## K$_{2}$Co$_{3}$S$_{4}$ [Fmmm]
DFT (r2SCAN) results
net spin moment: 0.33 Bohr magnetons per atom

## Sc2MnCuSn4 [Amm2]
DFT (PBEsol) results
N(E) within ~0.2 eV of E$_{F}$: 0.540 states/eV per atom
near-E$_{F}$ spin polarization: 4.72 %
highest spin magnetic moment among all atomic sites: 2.433 μ_B